Calculated properties

Compound; Space group; Case; Theory; Result
Nb2PtSe6; C2/m; -; r²SCAN+rVV10; "energy above hull (E_hull) 6 meV atom⁻¹; E_coh 4.80 eV atom⁻¹; density of states at the Fermi energy 0.17 per eV per atom; unrenormalized Sommerfeld coefficient γ0 3.60 mJ/(mol K²); mass density 7.11 g cm⁻³; formation energy with SOC -0.808 eV atom⁻¹"
AgAl3As2Te2; P-4m2; -; r²SCAN, harmonic, at constant volume; harmonic heat capacity CV at 298 K (r2SCAN) 182.4 J/(mol K)
MnWC2; P63/mmc; on the lattice of MnWN2; PBEsol+DMFT; Sommerfeld parameter γ 8.872 mJ/(mol K²)
VZr2Pt2S10; P-3m1; -; PBEsol+DMFT; Sommerfeld parameter γ 55.16 mJ/(mol K²)
B20 rhodium monogermanide (RhGe); P213; -; r²SCAN, harmonic, at constant volume; harmonic heat capacity CV at 298 K (r2SCAN) 47.0 J/(mol K)
Al2GeSe; I-42d; -; DFT (r2SCAN); "heat capacity at 50 K and constant volume 23.6 J/(mol K); heat capacity at 100 K and constant volume 51.2 J/(mol K); heat capacity at 200 K and constant volume 79.6 J/(mol K); heat capacity at 298 K and constant volume 89.6 J/(mol K); heat capacity at 600 K and constant volume 96.8 J/(mol K); heat capacity at 1000 K and constant volume 98.8 J/(mol K)"
Nb4Ni; Fmmm; -; PBEsol+DMFT; Sommerfeld parameter γ 13.705 mJ/(mol K²)
Y2ZnIn; Fm-3m; -; DFT (r2SCAN); "energy above hull (E_hull) 38 meV atom⁻¹; E_coh 3.53 eV atom⁻¹; density of states at the Fermi energy 0.68 per eV per atom; unrenormalized Sommerfeld coefficient γ0 6.44 mJ/(mol K²); mass density 6.01 g cm⁻³"
Hf5C4N; Immm; -; DFT (r2SCAN); "energy above hull (E_hull) 0.0 meV atom⁻¹; E_coh 8.01 eV atom⁻¹; density of states at the Fermi energy 0.14 per eV per atom; unrenormalized Sommerfeld coefficient γ0 3.3 mJ/(mol K²); mass density 12.86 g cm⁻³; formation energy with SOC -1.301 eV atom⁻¹"
Ni(O2)F; C2221; -; r²SCAN+U; "energy above hull (E_hull) 190 meV atom⁻¹; density of states at the Fermi energy 0.12 per eV per atom; unrenormalized Sommerfeld coefficient γ0 1.12 mJ/(mol K²); mass density 4.58 g cm⁻³"
titanium(IV) selenide (TiSe2); R3m; -; PBEsol+DMFT; Sommerfeld parameter γ 1.482 mJ/(mol K²)
W5Mn; Cmmm; -; PBEsol+DMFT; Sommerfeld parameter γ 33.726 mJ/(mol K²)